Calculated properties

vdW-DF-cx run on rock-salt PbSe (Fm-3m, no. 225), biaxial ε_∥ = -1%, (110) plane finished: minimum optical phonon frequency ω_min at the Γ point (imaginary modes negative) = 56.37 cm^-1
DFT (r2SCAN) run on Rb2PbF2Cl2 (I4/mmm) finished: minimum optical phonon frequency ω_min at the Γ point (imaginary modes negative) = -56.47 cm^-1